Within r2SCAN meta-GGA, orthorhombic InAl2GaP3Sb (Ima2, no. 46) is found to have a unit cell volume of 758.7 Å³ and a number of formula units Z of 4. Within HSE06 hybrid DFT, Rb2PdHg2Cl8 (C2/m) is found to have a unit cell volume (Z = 2) of 792.3 Å³.